Al12Cd4BaSe9S12 (space group No. 42)
functional: r2SCAN+rVV10
volume of the conventional unit cell (152 atoms): 3654 Å³
volume per atom: 24.04 Å³

YInAlN3 (space group P3m1)
functional: DFT (PBEsol)
unit-cell volume: 70.42 Å³
number of formula units Z: 1

Al2Ni (space group No. 164)
functional: PET-OMat-S (machine-learned potential)
unit-cell volume: 41.42 Å³
number of atoms in the cell: 3

CdIn2SnAs4 (space group I-42m)
functional: DFT (PBEsol)
unit cell volume (Z = 2): 450.2 Å³

ZrPd2PtSi4 (space group Pm)
functional: DFT (r2SCAN)
conventional cell volume (8 atoms): 126.0 Å³
volume per atom: 15.76 Å³

SnAsTe (space group No. 164)
functional: r2SCAN+rVV10
cell volume V: 171.4 Å³
number of formula units Z: 2
volume per atom: 28.57 Å³

TaInS2 (space group P-6m2)
functional: DFT (PBE)
cell volume (Z = 1): 86.41 Å³

FeCrF6 (space group R-3)
functional: r2SCAN+U
cell volume (hexagonal axes): 289.4 Å³
number of formula units Z: 3

MnMgTe2 (space group No. 115)
functional: r2SCAN+rVV10
unit cell volume (4 atoms): 128.6 Å³

BaPt3Ag2 (space group P6/mmm)
functional: HSEsol
unit cell volume (6 atoms): 117.6 Å³

CuGe8Se8 (space group No. 160)
functional: r2SCAN+rVV10
cell volume (hexagonal axes, 51 atoms): 1187 Å³
volume per atom: 23.27 Å³

Sn4Sb3 (space group No. 166)
functional: r2SCAN+rVV10
cell volume V (hexagonal axes, Z = 3): 609.6 Å³

Cd2LaSi2 (space group No. 139)
functional: DFT (r2SCAN)
cell volume V (10 atoms): 227.8 Å³
volume per atom: 22.78 Å³

strontium sulfate (SrSO4) (space group No. 63)
functional: hybrid DFT (HSE06)
cell volume: 353.5 Å³
number of atoms in the cell: 24
volume per atom: 14.73 Å³

Tl4HgCd3Cl4 (space group No. 121)
functional: DFT (r2SCAN)
cell volume V (24 atoms): 713.0 Å³

BAlN2 (space group No. 156)
functional: rSCAN
volume of the conventional unit cell (4 atoms): 32.71 Å³